At the DFT-HSE06 level, WC (space group Cmcm) shows a conventional cell volume of 89.53 Å³ and a number of atoms in the cell of 8.

At the r2SCANh level, Sn4Co2Fe (space group No. 12) shows a cell volume of 270.5 Å³ and a number of formula units Z of 2.

At the r2SCAN+U level, Li2CrVO4 (space group P4122) shows a cell volume V of 281.9 Å³, a number of atoms in the cell of 32 and a volume per atom of 8.810 Å³.

At the DFT-PBEsol level, Zn3MgS2Te2 (space group No. 6) shows a cell volume V (8 atoms) of 193.8 Å³.

According to DFT-HSE06, Tl4CdSb4Se (space group No. 160) has a unit cell volume (hexagonal axes) of 1069 Å³, a number of atoms in the cell of 30 and a volume per atom of 35.65 Å³.

According to PET-OMAD-S (machine-learned potential), Sc6SnB2Sb (space group P4/mmm) has a unit cell volume (10 atoms) of 193.7 Å³ and a volume per atom of 19.37 Å³.

According to DFT-PBEsol, Co3Al4 (space group Cm) has a volume of the conventional unit cell of 177.5 Å³ and a number of formula units Z of 2.

According to PET-MAD-S 1.6 (machine-learned potential), AuInSc2Se4 (space group No. 10) has a unit cell volume (Z = 1) of 192.7 Å³.